## BaSr4Cu2N4 (P4/ncc)
r2SCAN results
shear modulus G: 25.9 GPa
Young's modulus of elasticity: 67.4 GPa
Poisson's coefficient ν: 0.30
mass per unit volume: 4.63 g/cc
bulk modulus B: 55.9 GPa
elastic anisotropy (universal index): 0.28

## hexagonal La3CuSnSe7 (No. 173), for T = 600 K
r2SCAN+rVV10 results
κ_L along a: 0.71 W/m-K
κ_L,b: 0.71 W/m-K
lattice thermal conductivity along the c axis: 0.73 W/m-K

## monoclinic CaZnP (No. 12), +1% strain applied along the [010] axis
HSE06 results
minimum optical phonon frequency ω_min at the Γ point (imaginary modes negative): 123.0 cm-1

## tetragonal ordered Ta0.75Nb0.25O5As (No. 75)
r2SCAN results
formation energy per atom: -2.19 eV/atom

## chalcopyrite CuGaS2, F_S, at the allowed chemical potentials that minimize its formation energy
r2SCAN with HSE06 band edges results
formation energy (E_F = E_g/2): 1.59 eV

## trigonal CaMg2Sb2(10-11) surface (No. 164), Mg-terminated, with Sb beneath, from the bulk band edges
HSE06 results
surface ionization potential: 3.92 eV

## orthorhombic CsHo3Te5 (No. 62)
r2SCAN+rVV10 results
electron band mass: 0.39 m₀

## monoclinic KEuPSe4 (No. 11)
r2SCAN+rVV10 results
convex hull distance ΔE_hull: 13 meV atom⁻¹
cohesive energy of the solid: 3.68 eV/atom
mass per unit volume: 4.49 g/cc

## Tutton salt K2Cu(SO4)2·6H2O
r2SCAN results
ratio of bulk to shear moduli (K/G): 2.33
longitudinal wave speed c_L: 4.33 km/s
shear wave velocity: 2.26 km/s
average acoustic velocity: 2.53 km/s
Debye characteristic temperature: 345 K
κ_ph,min: 1.0 W/m-K

## tetragonal VCo3Ni4 (No. 139)
r2SCAN results
CIE L*: 87
color coordinate a*: 0.00
b* value: 0.00
chroma C*: 0.00

## CsLiUSe3 (Cmcm)
r2SCAN+rVV10 results
electron m* (∥ c): 3.4 m₀
electron m* (∥ a): 9.9 m₀

## orthorhombic LiAuS (No. 70)
r2SCAN results
ratio of bulk to shear moduli (K/G): 3.37
longitudinal wave speed c_L: 2.96 km/s
shear wave velocity: 1.37 km/s
average acoustic velocity: 1.54 km/s
Debye characteristic temperature: 172 K
κ_ph,min: 0.44 W/m-K